We ran r2SCAN+U on NiO2 (Fd-3m) (temperature: 300) and found that its lattice thermal conductivity along the most conductive direction at 300 K (BTE, r2SCAN+U) is 96.01 W/mK, its r2SCAN+U BTE mean phonon thermal conductivity at 300 K neglecting phonon-isotope scattering is 106.67 W/mK, its four-phonon contribution to the total scattering rate of heat-carrying phonons at 300 K (BTE, r2SCAN+U) is 2.0 %, its r2SCAN+U BTE phonon MFP at 50% thermal conductivity accumulation at 300 K is 199.4 nm, its lattice thermal conductivity along the a axis at 300 K from the Boltzmann transport equation with r2SCAN+U is 96.01 W/mK and its b-axis lattice thermal conductivity κ_l at T = 300 K from Boltzmann transport theory at the r²SCAN+U level is 96.01 W/mK.